Computed values

Cu2RhO2(SeO4) [C2/c]; r²SCAN; bulk modulus 141 GPa
rhombohedral PdCo2CsCl8 [R-3, rhombohedral]; HSE06; sizes of the largest moments within atomic spheres (Co) 2.55 μB; sizes of the largest moments within atomic spheres (Pd) 0.53 μB
Rb2HfSI4 [P4/mmm]; r2SCAN+rVV10; volume 41 Å³ per atom
orthorhombic Ga5Ag7La [Imm2, orthorhombic]; r²SCAN; interband ε2 (0.5 eV) 121; interband ε2 (0.75 eV) 90; interband ε2 (1 eV) 66; interband ε2 (1.25 eV) 47; interband ε2 (1.5 eV) 37; interband ε2 (2 eV) 21
monoclinic CuPbRbCl6 [C2, monoclinic]; r2SCAN+rVV10; mean electron effective mass 38.00 electron masses
hexagonal Ru3Sc3Ge2Si [P-62m, hexagonal], point defect Sc_Ru[0], 27-atom supercell; r²SCAN; mean outward shift of the defect site's first shell of neighbours 0.051 Å; largest shift of a host atom 0.136 Å
monoclinic Cd2AgTlCl8 [P2/m, monoclinic]; r²SCAN; r2SCAN gap without the coupling 0.77 eV
tetragonal lead titanate [P4mm, tetragonal]; r²SCAN; mean linear thermal expansion (100 K) 4.0 ppm/K; mean linear thermal expansion (200 K) 6.0 ppm/K; mean linear thermal expansion (300 K) 6.4 ppm/K; mean linear thermal expansion (400 K) 6.5 ppm/K; mean linear thermal expansion (500 K) 6.6 ppm/K; mean linear thermal expansion (700 K) 6.6 ppm/K [measured: linear thermal expansion coefficient -3.5 10⁻⁶/K (298 K)]